Simulation summary

With EAM (force field), we obtain for AuCu [Pm-3m] a cell volume V (2 atoms) of 28.99 Å³.

Calculations on CuMgGaO4 [Imma] with r2SCAN yield a cell volume V of 281.1 Å³ and a number of atoms in the cell of 28.

Calculations on Sc2RuIr [Fm-3m] with LDA yield a cell volume V of 248.4 Å³ and a number of atoms in the cell of 16.

With PBEsol, we obtain for GeSe [P63/mmc] a cell volume V of 86.47 Å³ and a number of formula units Z of 2.